TiHfBa₂O₆ in P4mm
functional: r²SCAN
Ba 5p electron count per atom (filled states): 5.9
occupied Ba 5p band center relative to the valence band maximum: -10.48 eV
Hf 5d electron count per atom (filled states): 1.8
occupied Hf 5d band center relative to the valence band maximum: -2.99 eV
Ti 3d electron count per atom (filled states): 2.0
occupied Ti 3d band center relative to the valence band maximum: -2.88 eV

PtUGe in Imm2
functional: r²SCAN
Ge 4s electron count per atom (filled states): 1.3
Ge 4s-band center vs. E_F (occupied states): -9.05 eV
Ge 4p electron count per atom (filled states): 2.7
Ge 4p-band center vs. E_F (occupied states): -3.33 eV

Ni₄La₃Sb₄ in Immm
functional: r²SCAN
La 5d electron count per atom (filled states): 2.3
La 5d-band center vs. E_F (occupied states): -2.45 eV
La 4f electron count per atom (filled states): 0.2
La 4f-band center vs. E_F (occupied states): -1.75 eV
Ni 3d electron count per atom (filled states): 9.0
Ni 3d-band center vs. E_F (occupied states): -1.65 eV

Mn₂V₃SbP₆O₂₄ in P1
functional: r²SCAN+U
Mn 3d electron count per atom (filled states): 5.1
occupied Mn 3d band center relative to the valence band maximum: -3.37 eV
V 3d electron count per atom (filled states): 3.0
occupied V 3d band center relative to the valence band maximum: -2.39 eV
Sb 5s electron count per atom (filled states): 0.7
occupied Sb 5s band center relative to the valence band maximum: -12.15 eV